According to DFT-r2SCAN, Ru₂ZnSn (space group Fm3̄m) has a shear modulus of 88.3 GPa, a Young's modulus of 231 GPa, a Poisson ratio of 0.31, a density of 10.8 g/cm³, a hydrostatic bulk modulus of 203 GPa and a universal anisotropy index of 0.44.
At the DFT-r2SCAN level, Cs₃CaCd₂F₉ (space group P3̄m1) shows a distance to the next valence band of 0.00 eV.
According to TM, CsK2I3 (space group P-3m1) has a volume of 46.9 Å³ per atom.
At the DFT-r2SCAN level, CaZrZn₁₇ (space group R3m) shows a reflectance (450 nm) of 64 %, a reflectance (550 nm) of 59 %, a reflectance (633 nm) of 60 % and a reflectance (650 nm) of 60 %.
In experiments on VO(OH)2 (C2/c), the density is 3.24 g/cm³ (duttonite, calculated from X-ray cell). At the r²SCAN+U+rVV10 level, VO(OH)2 (space group C2/c) shows an energy above hull of 0.0 meV/atom and a density of 3.35 g/cm³.
According to r²SCAN+rVV10, SbTe5 (space group C2221) has a volume of 35.1 Å³ per atom.
At the r²SCAN+U+rVV10 shifted to the HSE06 gap level, RbTiSnCl₆ (space group C2) shows an onset of direct absorption at 1 per μm of 2.77 eV, a calculated onset above band gap of 0.05 eV, an onset of direct absorption at 10 per μm of 3.48 eV, a direct absorption at 589 nm of 0.00 per μm and an efficiency of an ideal solar cell 0.5 μm thick by direct absorption of 4.7 %.
At the DFT-r2SCAN level, CaLaMgTaO₆ (space group Pc) shows an elastic constant (C46) of 2.7 GPa.
According to r²SCAN+U, Cr2F7 (space group Imma) has an elastic constant (C11) of 140 GPa, an elastic constant (C12) of 46.0 GPa, an elastic constant (C13) of 15.1 GPa, an elastic constant (C22) of 132 GPa, an elastic constant (C23) of 28.9 GPa and an elastic constant (C33) of 18.9 GPa.
According to evGW@r²SCAN, Na₂YGaS₄ (space group I4̄) has a calculated smallest direct gap of 5.641 eV.
At the DFT-r2SCAN level, NaLiInBi (space group P4/nmm) shows a magnetic moment of 0.00 μB per atom.
At the r²SCAN+rVV10 level, Fr₂Zn₃S₄ (space group Ibam) shows an energy above hull of 0.0 meV/atom, a density of 5.49 g/cm³ and a formation energy with spin-orbit coupling of -1.154 eV/atom.
At the r²SCAN+rVV10 level, C₁₇H₁₈N₂O (space group P1̄) shows a field gradient Vzz (O) of -18.1 ×10²¹ V/m², a field gradient's asymmetry (O) of 0.30, a quadrupole coupling size (O) of 11.2 MHz and a highest NQR line (O) of 3.30 MHz.
According to r²SCAN+U, KMgNiAtO₆ (space group P312) has a field gradient Vzz (K) of -1.63 ×10²¹ V/m², a field gradient's asymmetry (K) of 0.00, a quadrupole coupling size (K) of 2.38 MHz, a highest NQR line (K) of 1.19 MHz, a field gradient Vzz (Mg) of 1.10 ×10²¹ V/m² and a field gradient's asymmetry (Mg) of 0.00.
According to DFT-r2SCAN, Rb2F3 (space group Cmc21) has an electron density of states mass of 9.2 m_e, an effective density of conduction states at 300 K of 7e+20 per cm³, a distance to the next conduction band of its spin of 0.00 eV, a hole mass of 8.1 m_e, a hole density of states mass of 12 m_e and an effective density of valence states at 300 K of 1.1e+21 per cm³.
At the DFT-r2SCAN level, Nb14MoAl (space group P4/mmm) shows a field gradient Vzz (Mo) of 1.90 ×10²¹ V/m², a field gradient's asymmetry (Mo) of 0.00, a quadrupole coupling size (Mo) of 1.01 MHz, a highest NQR line (Mo) of 0.304 MHz and a field gradient Vzz (Al) of 0.00 ×10²¹ V/m².